Simulation summary

Crystal & Symmetry & Method & Result \\
\hline
LaCo2Ni3 & Cmmm & r2SCAN + SOC & orbital moments (spins along b, Co) 0.070 μB; orbital moments (spins along a, Co) 0.086 μB \\
HfMnAu4 & P4/mmm & r2SCAN + SOC & orbital moments (spins along c, Hf) 0.002 μB \\